Computed values

Task: estimate the r²SCAN result for tetragonal Bi2 Br1 In1 O4 [P4/mmm, no. 123].
Answer: calculated minimum direct band gap with spin-orbit coupling 2.29 eV

Task: estimate the r2SCAN+rVV10 result for monoclinic I2 O6 S1 [C2/c, no. 15].
Answer: calculated minimum direct band gap with spin-orbit coupling 2.26 eV

Task: estimate the r²SCAN result for TlLuSiS4 [P212121].
Answer: calculated minimum direct band gap with spin-orbit coupling 2.83 eV

Task: estimate the r2SCAN+rVV10 result for monoclinic Br1 Cs1 Cu2 I2 [P2_1/m, no. 11].
Answer: calculated minimum direct band gap with spin-orbit coupling 2.18 eV